Computed values

| compound | space group | system | method | remark | result |
|---|---|---|---|---|---|
| Al<sub>2</sub>Se<sub>5</sub> | No. 87 | biaxially strained by +0.5% in the (001) plane | r²SCAN | - | frequency of the lowest Γ-point optical mode (negative values denote imaginary frequencies) 91.31 cm^-1; relative permittivity ε<sub>r</sub> (electronic contribution, averaged over directions) 8.090; orientationally averaged refractive index in the long-wavelength limit 2.844; Δn (n<sub>e</sub> − n<sub>o</sub>) -0.717 |
| AsOF | No. 33 | - | rVV10 | doubtful: it relaxed to a cell whose proportions differ from the given one's by over 8% | frequency of the lowest Γ-point optical mode (negative values denote imaginary frequencies) 54.70 cm^-1 |
| Ge<sub>3</sub>C | No. 164 | - | HSE12s | - | frequency of the lowest Γ-point optical mode (negative values denote imaginary frequencies) 46.35 cm^-1 |
| ScK<sub>2</sub>RbCl<sub>6</sub> | No. 148 | uniaxial strain ε = +1.5% along [11-20] | r²SCAN | - | frequency of the lowest Γ-point optical mode (negative values denote imaginary frequencies) 58.66 cm^-1; relative permittivity ε<sub>r</sub> (electronic contribution, averaged over directions) 2.441; orientationally averaged refractive index in the long-wavelength limit 1.562 |
| ScRbO<sub>2</sub> | No. 194 | under 6 GPa pressure | LDA | - | frequency of the lowest Γ-point optical mode (negative values denote imaginary frequencies) 84.21 cm^-1 |
| Co<sub>3</sub>WTi<sub>4</sub> | No. 123 | - | EAM (force field) | - | frequency of the lowest Γ-point optical mode (negative values denote imaginary frequencies) 82.19 cm^-1 |
| Cu<sub>3</sub>Ni<sub>2</sub> | No. 12 | - | EAM (force field) | - | frequency of the lowest Γ-point optical mode (negative values denote imaginary frequencies) 169.9 cm^-1 |
| BeBa<sub>3</sub>N<sub>2</sub>O | No. 123 | - | GGA-PBEsol | doubtful: two programs disagree under PBEsol | frequency of the lowest Γ-point optical mode (negative values denote imaginary frequencies) -25.39 cm^-1 |
| Mg2SnGeO6 | R3 | - | r²SCAN | - | frequency of the lowest Γ-point optical mode (negative values denote imaginary frequencies) 175.8 cm^-1 |
| hexagonal close-packed elemental ruthenium | - | ε = +2% along [1-100], all other strain components zero | r²SCAN | doubtful: the k-mesh, or the interpolation on it, may be too coarse | frequency of the lowest Γ-point optical mode (negative values denote imaginary frequencies) 190.8 cm^-1 |
| Ag<sub>5</sub>MgSr | No. 119 | - | r²SCAN | - | frequency of the lowest Γ-point optical mode (negative values denote imaginary frequencies) 64.95 cm^-1 |
| ZrPtCu2 | P4/mmm | - | SevenNet-l3i5 (machine-learned potential) | - | frequency of the lowest Γ-point optical mode (negative values denote imaginary frequencies) 39.67 cm^-1 |
| MnK<sub>2</sub>Cl<sub>4</sub>Br<sub>2</sub> | No. 139 | biaxially strained by -1.2% in the (001) plane | r²SCAN | - | frequency of the lowest Γ-point optical mode (negative values denote imaginary frequencies) -31.87 cm^-1 |
| LuCu4In | F-43m | - | r²SCAN | - | frequency of the lowest Γ-point optical mode (negative values denote imaginary frequencies) 111.0 cm^-1 |
| ordered TiSi<sub>0.5</sub>Ge<sub>1.5</sub> | No. 156 | constrained to the Sn<sub>2</sub>SiGe<sub>3</sub> lattice | r²SCAN | - | frequency of the lowest Γ-point optical mode (negative values denote imaginary frequencies) 31.54 cm^-1 |
| Rb2CdF2Cl2 | I4/mmm | at 6 GPa | AM05 | - | frequency of the lowest Γ-point optical mode (negative values denote imaginary frequencies) 62.45 cm^-1 |